Compound  Space group  Case  Functional  Remark  Result
Ta2WCN2  Amm2  -  PBEsol  doubtful  ρ(300 K) 21.8 μΩ-cm
Zr4PdPt3Ge4  Pm  -  r2SCAN-L  doubtful: the average over energy may be far from the value at the Fermi level itself, and can even change the other way  N(E) within ~0.4 eV of EF 0.287 states/eV per atom
rhombohedral perovskite lanthanum gallate  -  La monovacancy (VLa)  r2SCAN with HSE06 band edges  further charges may be stable  emission FWHM at 300 K for electron capture in charge state -2 0.65 eV
GeRuSe  Pmn21  -  r2SCAN shifted to the HSE06 gap  -  zero-frequency electronic refractive index 4.08; high-frequency dielectric constant 16.6; n(589 nm) 5.15; Δn(λ → ∞) 0.507; double refraction for 589 nm light 0.770; optical absorption edge at 1 μm⁻¹ (direct transitions only) 1.50 eV
NiAs-type magnesium telluride  -  -  r2SCAN+rVV10  -  Mg RMS displacement per axis at 298 K 0.123 Å; Te RMS displacement per axis at 298 K 0.098 Å
Ga3AsTe2Se  Cm  electrons  r2SCAN + spin-orbit coupling  The undoped crystal's own electrons and holes change the coefficient by 10 μV/K or more up to 10¹⁸ per cm³ at 900 K, and the second set's often at heavier doping and lower temperature too. Those values hang on the gap, and on giving electrons and holes the same relaxation time. r2SCAN usually makes a gap too narrow. HSE06 gives these bands a gap of 1.31 eV  maximum power factor divided by relaxation time at 300 K 7.7 ×10¹⁰ W/(m K² s); maximum power factor divided by relaxation time at 600 K 25 ×10¹⁰ W/(m K² s); maximum power factor divided by relaxation time at 900 K 46 ×10¹⁰ W/(m K² s)
Cs4ZnAs2(11-20) slab  R-3m  film 9.2 angstroms in thickness  r2SCAN  -  surface energy per unit area 0.26 J/m^2
melt-quenched amorphous 35.4In2O3-22Ga2O3-42.5GeO2 (mol%)  -  -  r2SCAN with HSE06's shift  a learned potential made the glass  n at 633 nm 1.935
La2RhAgAu  P21/m  -  r2SCAN  -  main component Vzz of the EFG tensor at Rh -13.3 ×10²¹ V/m²; quadrupole asymmetry parameter for rhodium 0.91; main component Vzz of the EFG tensor at Ag -3.76 ×10²¹ V/m²; quadrupole asymmetry parameter for silver 0.07
Ta2Nb3Ge  R-3m  -  MACE-MPA-0 (machine-learned potential)  -  second-order elastic constant C44 82.47 GPa; VRH Poisson's ratio 0.339; polycrystalline longitudinal elastic wave velocity vl 5.285 km s⁻¹; speed of sound (shear waves, polycrystal) 2.607 km s⁻¹; elastic Debye temperature θD 332.2 K
In4NP3  Cm  -  HISS  -  theoretical band gap 0.38 eV
K2LiSrCl5  Cmc21  -  HSE06  -  theoretical lowest direct bandgap 6.54 eV; theoretical band gap in the presence of spin-orbit coupling 6.53 eV
FeRuRh2Ir4  P4/mmm  -  r2SCAN  metallic, and in good metals electrons carry most of the heat  K/G 1.75; longitudinal sound velocity 5.67 km s⁻¹; shear-wave speed cs 3.23 km s⁻¹; mean sound velocity vm 3.59 km s⁻¹; T_Debye 446 K; κ_min 1.2 W/m-K
Ba3ZnPtO6  R-3c  Pt monovacancy (VPt), at the allowed chemical potentials that minimize its formation energy  r2SCAN with HSE06 band edges  further charges may be stable  defect formation energy at the valence band maximum (q = +2) 4.51 eV; defect formation energy at the valence band maximum (q = 0) 5.10 eV; defect formation energy at the valence band maximum (q = -2) 6.72 eV; defect formation energy at the valence band maximum (q = -3) 7.42 eV; defect formation energy at the valence band maximum (q = -4) 9.02 eV
BaSrZrSnO6  F-43m  -  r2SCAN+rVV10  -  E_form -3.11 eV/atom
Cm AlGa3N4(010) [wurtzite (11-20)] on P4mm BaTiO3(110)  -  -  r2SCAN+rVV10  -  work of separation 1.55 J/m^2; shortest nearest-neighbor distance across the interface 1.81 Å; interfacial dipole shift 1.60 eV
ZrW2O8 (zirconium tungstate)  C2/c  -  r2SCAN, averaged at 300 K, over all directions  -  avg. mh* 3.56 m_0
LaRhGa3(1 0 0) slab  I4mm  film 8.6 angstroms in thickness  r2SCAN+SOC  doubtful: it includes the strain energy of another functional's geometry  surface energy per unit area 1.17 J/m^2
Ta2Ti2BiSb  I4mm  -  HSE06  -  N(E) within ~0.2 eV of EF 0.383 states/eV per atom
C13H17NO2S  P-1  -  r2SCAN+rVV10  -  minimum C–H interatomic distance 1.08 Å; minimum C–O interatomic distance 1.23 Å; minimum C–N interatomic distance 1.29 Å; first-neighbor distance r(C–C) 1.39 Å; minimum C–S interatomic distance 1.74 Å
Nd2TeS2  P-3m1  -  r2SCAN+rVV10  -  Nd RMS displacement per axis at 298 K 0.096 Å; Te RMS displacement per axis at 298 K 0.098 Å; S RMS displacement per axis at 298 K 0.098 Å
TlSrAsS4  P21/m  -  r2SCAN+rVV10  -  E_form -0.93 eV/atom
SrHf3N4  P63/mmc  -  r2SCAN  -  difference in %R between polarizations (λ = 633 nm) 15 points; mean imaginary relative permittivity ε″ due to interband transitions in the 800–2500 nm range 14.4; volume-normalized absorption cross-section of a small spherical particle in water, averaged over λ = 700–1350 nm 7.1 μm² per μm³; volume-normalized absorption cross-section of a small spherical particle in water, averaged over λ = 400–700 nm 38.5 μm² per μm³
P63/mmc NiSb(10-11) on C2/m Al2O3(100)  -  -  r2SCAN+rVV10  this method failed a lab check: work of separation  work of separation 0.872 J/m^2
CaLa3Mn4O12  Pm  -  HSE06  -  theoretical band gap 0.00 eV
Rb2TlZnCl5  I4/mcm  -  r2SCAN+rVV10  -  E above hull 20 meV per atom; cohesive energy 3.16 eV/atom; calculated density 3.97 g/cm3; formation energy E_f calculated with spin–orbit coupling (SOC) -1.780 eV/atom
Ba2AuTeSe5  Cmc21  -  r2SCAN+rVV10  -  total DOS at the Fermi energy calculated with SOC 0.20 per eV per atom
Mg4B6O12S  I-43m  -  HSE06  -  theoretical band gap 7.29 eV
Ba2Ni2ClF7(0 1 0) slab  P21/m  outermost layer half a plane of F, subsurface Ba2Ni2ClF  r2SCAN+U  -  theoretical Eg,surf 3.93 eV
Bi2O2(C4O4)  C2/m  -  r2SCAN+rVV10  -  net magnetic moment μ 0.00 μB/atom
W2Al  P-3m1  -  r2SCAN  -  theoretical band gap in the presence of spin-orbit coupling 0.00 eV
GaAlBi2  R3m  -  HSE06+D3  -  net magnetic moment μ 0.00 μB/atom